DFT results

formula	symmetry	case	functional	remark	result
Ag2AsRb4Sb	No. 38	-	r2SCAN+rVV10	-	modulus of rigidity (G) 8.5 GPa; tensile modulus 22.3 GPa; Poisson's ratio (μ) 0.32; mass density 4.53 g/cm³; bulk modulus B 19.9 GPa; elastic anisotropy index Aᵁ 2.5
InAlP2	I-42d	holes	HSE06 + SOC	-	maximum power factor divided by relaxation time at 300 K 17 ×10¹⁰ W/(m K² s); maximum power factor divided by relaxation time at 600 K 50 ×10¹⁰ W/(m K² s); maximum power factor divided by relaxation time at 900 K 87 ×10¹⁰ W/(m K² s)
BaTe	No. 194	K incorporated on the Ba sublattice (K_Ba)	r2SCAN+rVV10 with HSE06 band edges	further charges may be stable	no. of unpaired electrons for defect charge 0 1; no. of unpaired electrons for defect charge -1 0.00
PtSi3As2	P1	C on As's site, site 1a at 0.94 0.56 0.59, in the growth that favours it most	r2SCAN with HSE06 band edges	-	defect formation energy of the 0 charge state for EF at the valence band edge 2.47 eV; defect formation energy of the -1 charge state for EF at the valence band edge 2.48 eV
YMnFeB2	I-4m2	-	r²SCAN	-	σ_abs/V for a small spherical nanoparticle in water at λ = 400–700 nm 16 μm²/μm³; σ_abs/V for a small spherical nanoparticle in water at λ = 700–1350 nm 6.3 μm²/μm³
As3Y2Zr	No. 139	-	r²SCAN	-	density of electronic states at εF 0.28 per eV per atom
O6SrTeV	No. 149	-	r2SCAN and HSE06	-	εs 11.8
CrFeSe4	No. 12	-	r2SCAN+rVV10	-	compression modulus 39 GPa
NaZn(CO3)(OH)	No. 7	-	r²SCAN	-	optical permittivity ε_opt 2.58; ionic permittivity 5.03; optical index n 1.61; refractive index anisotropy (Δn) 0.105; normal-incidence reflectance below the band gap 0.054; αe 6.90 Å³ per formula unit
NiO8Pu2	No. 12	-	r2SCAN+U	-	mean Bader basin volume V_Bader of Ni 8.7 Å^3; mean Bader basin volume V_Bader of Pu 13.7 Å^3; mean Bader basin volume V_Bader of O 12.6 Å^3
TaAu	P4/nmm	+2.4% uniaxial strain along [100]	r²SCAN	-	lowest optical-branch frequency at the BZ center (negative for an imaginary mode) 39.09 cm^-1
amorphous Si33W67	-	-	r²SCAN	a learned potential made the glass	harmonic cV at 500 K 0.181 J/(g K); harmonic cV at 600 K 0.183 J/(g K)